Ni7Ta (Fm-3m), ε_[110] = -3%, uniaxial
functional: EAM (force field)
E_strain: 9.067 meV per atom
σ (uniaxial, tension positive): -8.800 GPa

CuPdHf (I4mm), -1% (110) biaxial strain
functional: SevenNet-l3i5 (machine-learned potential)
E_strain: 2.940 meV per atom
avg. in-plane stress (+ = tension): -3.059 GPa

HfZrN2O (I4mm), +1.5% uniaxial strain along [110]
functional: BEEF-vdW
E_strain: 2.654 meV per atom
σ (uniaxial, tension positive): 3.329 GPa

chalcopyrite CuBSe2 (I-42d), ε_[110] = +1.5%, uniaxial
functional: PET-MAD-S 1.6 (machine-learned potential)
E_strain: 1.499 meV per atom
σ (uniaxial, tension positive): 1.904 GPa